Computed values

Mg₃BAsO₃ (P6₃/mmc)
functional: SevenNet-l3i5 (machine-learned potential)
elastic modulus C11: 57.28 GPa
elastic modulus C12: 189.3 GPa
elastic modulus C13: 16.95 GPa
elastic modulus C33: 88.50 GPa
elastic modulus C44: 11.75 GPa

cesium niobium bromide CsNbBr₆ (R3̄m)
functional: PET-MAD-S 1.6 (machine-learned potential)
elastic modulus C11: 20.19 GPa
elastic modulus C12: 7.89 GPa
elastic modulus C13: 2.76 GPa
elastic modulus C33: 23.13 GPa
elastic modulus C44: -2.16 GPa

Fe2SiO4 (Pnma)
functional: B3LYP
remark: from a calculation that gave no moduli
elastic modulus C11: 159 GPa
elastic modulus C12: 88.4 GPa
elastic modulus C13: 65.1 GPa
elastic modulus C33: 244 GPa
elastic modulus C44: 32.4 GPa
elastic modulus C66: -20.9 GPa